First-principles data

Q: What does a learned potential, harmonic, on a structure that the potential relaxed and DFT didn't give for Ba15CaHf16O48 (space group Cm) (element: Ca)?
A: The EZP (ML potential) is 53.4 meV/atom, the MLIP vibrational entropy S_vib at 298 K is 2032 J/(mol K), the average vibrational frequency of Ca from a machine-learning potential is 131 cm^-1 and the √⟨u²⟩ per Cartesian direction for Ca at T = 298 K (machine-learned force field) is 0.140 angstrom.